First-principles data

Ni7Ge3 (C2/m)
functional: DFT-r2SCAN
partial DOS of Ni 3d states at EF per eV and Ni atom: 0.53
partial DOS of Ge 4s states at EF per eV and Ge atom: 0.040
partial DOS of Ge 4p states at EF per eV and Ge atom: 0.26

U2O3 (P-3m1)
functional: r2SCAN+U
formation energy: -3.2 eV atom⁻¹

tetragonal NdBi2O4I (P4/mmm, tetragonal), zirconium dopant on a neodymium site, under the most favorable growth conditions for the defect
functional: r2SCAN with HSE06 band edges
remark: further charges may be stable
formation energy ΔEf with the Fermi level at the center of the bandgap: -0.07 eV

trigonal Cd3Zn3S2Se4 (P3m1, trigonal)
functional: PET-MAD-S 1.6 (machine-learned potential)
remark: without LO-TO splitting
highest-frequency Γ mode without LO–TO splitting: 320 cm-1

InSnSb2 (R-3m)
functional: r2SCAN+rVV10
main component Vzz of the EFG tensor at Sb: -0.18 ×10²¹ V/m²
Sb-site field-gradient asymmetry parameter: 0.00
absolute value of eQV_zz/h at the antimony nucleus: 2.42 MHz
maximum antimony nuclear quadrupole resonance (NQR) frequency: 0.726 MHz

monoclinic LaEuI4 (C2/c, monoclinic), 600 K
functional: r2SCAN+rVV10
median phonon MFP for thermal transport: 6.3 nm
median group velocity vg of the heat carriers: 1.5 km/s
median τph (heat carriers): 3.7 ps

rhombohedral La2YAlO6 (R-3, rhombohedral)
functional: DFT-r2SCAN
min. optical phonon freq. at Γ (imag. as negative): 79.31 cm-1
average lattice thermal conductivity at 300 K: 2.115 W m⁻¹ K⁻¹
lattice thermal conductivity perpendicular to the c axis at 300 K: 2.215 W m⁻¹ K⁻¹
κL along the c axis at 300 K: 1.913 W m⁻¹ K⁻¹
average lattice thermal conductivity of the isotopically pure crystal at 300 K: 2.115 W m⁻¹ K⁻¹

trigonal Ge4Si3C (P3m1, trigonal)
functional: DFT (LDA)
min. optical phonon freq. at Γ (imag. as negative): 65.68 cm-1

monoclinic CsRb2KCl4 (P2/m, monoclinic)
functional: r2SCAN+rVV10
valence-band separation Ev1 − Ev2: 0.00 eV

Mo0.5W0.5S2 on WSSe
functional: r2SCAN+rVV10 with HSE06 band edges
band offset CBM(Mo0.5W0.5S2) − CBM(WSSe): -0.649 eV

rhombohedral Mg2MnPuO6 (R3, rhombohedral)
functional: r2SCAN+U
energy above the hull (EAH): 167 meV atom⁻¹
mass per unit volume: 6.59 g/cc

wurtzite mercury sulfide (P6_3mc, hexagonal)
functional: r2SCAN+rVV10
D(EF) with spin-orbit interaction: 0.00 per eV per atom